r2SCAN+rVV10 run on orthorhombic CdSHI in Pmn2_1, No. 31 finished: hole mass along the a-axis = 0.35 mₑ, hole effective mass along the c axis = 1.8 mₑ, m_h* (∥ b) = 4.3 mₑ
r2SCAN+U run on triclinic U2I6Br in P1, No. 1 finished: hole mass 23° off the ab-plane normal = 10 mₑ, hole effective mass at 23° from the a axis = 25 mₑ, hole eff. mass (11° from [1−11]) = 35 mₑ
r2SCAN+rVV10 run on orthorhombic PbN2S2 in P2_12_12_1, No. 19 finished: hole effective mass along the c axis = 1.7 mₑ, m_h* (∥ b) = 1.9 mₑ, hole mass along the a-axis = 2.9 mₑ
r²SCAN run on monoclinic K2PdS4C4N4 in P2_1/c, No. 14 finished: hole mass along the a-axis = 6.8 mₑ
r²SCAN run on orthorhombic Li6NI2F in Pmmn, No. 59 finished: hole effective mass along the c axis = 2.5 mₑ, hole mass along the a-axis = 5.2 mₑ, m_h* (∥ b) = 9.3 mₑ
r2SCAN+U run on triclinic Ni9ZnO10 in P-1, No. 2 finished: m_h* (∥ b) = 0.90 mₑ
r²SCAN run on monoclinic MoSr3N4 in C2/c, No. 15 finished: hole effective mass at 14° from the a axis = 8.9 mₑ, m_h* (∥ b) = 18 mₑ, hole mass 14° off the ab-plane normal = 22 mₑ
r²SCAN run on Al3GdSrO7 melilite in Cmm2, No. 35 finished: hole effective mass along the c axis = 3.2 mₑ, m_h* (∥ b) = 10 mₑ
r2SCAN+rVV10 run on monoclinic VCe2Cs2Se6 in C2/m, No. 12 finished: hole eff. mass (13° from [10−1]) = 17 mₑ, [101] hole mass = 31 mₑ, m_h* (∥ b) = 38 mₑ
r2SCAN+rVV10 run on tetragonal Bi2Ca2Ra2S in I4/mmm, No. 139 finished: effective mass of holes in the a–b plane = 0.24 mₑ, hole effective mass along the c axis = 1.4 mₑ
r²SCAN run on trigonal TiCaTeO6 in P312, No. 149 finished: effective mass of holes in the a–b plane = 8.5 mₑ, hole effective mass along the c axis = 4.5 mₑ
r2SCAN+rVV10 run on monoclinic BiCa4AsBr2 in P2/m, No. 10 finished: m_h* (∥ b) = 0.24 mₑ, valence-band hole effective mass at an angle of 11° to the reciprocal axis a* = 3.4 mₑ, effective hole mass along a direction tilted 11° from the c axis = 5.3 mₑ
r2SCAN+rVV10 run on monoclinic Ag3BrCl2 in Cc, No. 9 finished: valence-band hole effective mass at an angle of 5° to the reciprocal axis a* = 2.0 mₑ, m_h* (∥ b) = 2.6 mₑ, effective hole mass along a direction tilted 5° from the c axis = 4.9 mₑ
r2SCAN+rVV10 run on orthorhombic ZrLa2Te5 in Pnma, No. 62 finished: hole effective mass along the c axis = 0.30 mₑ, m_h* (∥ b) = 0.37 mₑ, hole mass along the a-axis = 0.82 mₑ
r²SCAN run on tetragonal CaGe2P2 in P4_2mc, No. 105 finished: effective mass of holes in the a–b plane = 0.33 mₑ, hole effective mass along the c axis = 0.35 mₑ
r2SCAN+rVV10 run on C12H20N2O in P21 finished: hole effective mass at 2° from the a axis = 6.3 mₑ, m_h* (∥ b) = 7.7 mₑ, hole mass 2° off the ab-plane normal = 34 mₑ
r2SCAN+rVV10 run on CsNaNpBr6 in P-31c finished: effective mass of holes in the a–b plane = 47 mₑ, hole effective mass along the c axis = 48 mₑ
r2SCAN+rVV10 run on triclinic C10H8BrN3O2 in P-1, No. 2 finished: [110] hole mass = 3.5 mₑ, [1−10] hole mass = 4.7 mₑ
r2SCAN+U run on triclinic Mo2MnKO8 in P-1, No. 2 finished: hole eff. mass (2° from [1−10]) = 2.0 mₑ, hole eff. mass (15° from [01−1]) = 15 mₑ
r²SCAN run on monoclinic PuGaPbO5 in C2/c, No. 15 finished: valence-band hole effective mass at an angle of 19° to the reciprocal axis a* = 2.7 mₑ, m_h* (∥ b) = 7.5 mₑ, effective hole mass along a direction tilted 19° from the c axis = 7.9 mₑ
r²SCAN run on LaGd(PO4)2 in I-4m2 finished: effective mass of holes in the a–b plane = 2.8 mₑ, hole effective mass along the c axis = 6.5 mₑ
r2SCAN+rVV10 run on orthorhombic Mn3Cs2Se4 in Ibam, No. 72 finished: hole mass along the a-axis = 2.3 mₑ, m_h* (∥ b) = 4.7 mₑ, hole effective mass along the c axis = 14 mₑ
r2SCAN+U run on triclinic InCrBF6 in P1, No. 1 finished: hole effective mass at 7° from the a axis = 4.3 mₑ, hole mass 14° off the ab-plane normal = 8.2 mₑ, hole effective mass at 18° from the b axis = 14 mₑ
r2SCAN+U+rVV10 run on triclinic AuFe2TlBr8 in P-1, No. 2 finished: hole mass 15° off the ab-plane normal = 2.2 mₑ, hole effective mass at 20° from the b axis = 2.9 mₑ, valence-band hole effective mass at an angle of 16° to the reciprocal axis a* = 5.0 mₑ
r²SCAN run on orthorhombic CdK2F4 in Pbam, No. 55 finished: hole effective mass along the c axis = 8.4 mₑ, m_h* (∥ b) = 9.9 mₑ, hole mass along the a-axis = 19 mₑ
r2SCAN+U run on trigonal CoCdTeO6 in P-31c, No. 163 finished: effective mass of holes in the a–b plane = 7.5 mₑ, hole effective mass along the c axis = 7.3 mₑ
r2SCAN+rVV10 run on C13H13ClN2OS in P-1 finished: hole effective mass at 3° from the b axis = 2.9 mₑ, hole eff. mass (26° from [1−11]) = 5.2 mₑ, hole eff. mass (6° from [10−1]) = 27 mₑ
r2SCAN+rVV10 run on tetragonal C12H12Ag2N8Zn in P-42_1c, No. 114 finished: effective mass of holes in the a–b plane = 33 mₑ, hole effective mass along the c axis = 0.47 mₑ
r²SCAN run on Ca2CdO3 in Immm finished: m_h* (∥ b) = 0.72 mₑ, hole effective mass along the c axis = 3.2 mₑ, hole mass along the a-axis = 6.0 mₑ
r2SCAN+rVV10 run on C9H11N3O2 in Cc finished: hole eff. mass (5° from [10−1]) = 7.3 mₑ, hole eff. mass (12° from [101]) = 44 mₑ, m_h* (∥ b) = 48 mₑ
r2SCAN+U run on orthorhombic CoMgF5 in Immm, No. 71 finished: hole mass along the a-axis = 3.9 mₑ, m_h* (∥ b) = 7.4 mₑ
r2SCAN+rVV10 run on rhombohedral TmPm3Cs4S8 in R-3m, No. 166 finished: effective mass of holes in the a–b plane = 0.70 mₑ, hole effective mass along the c axis = 4.2 mₑ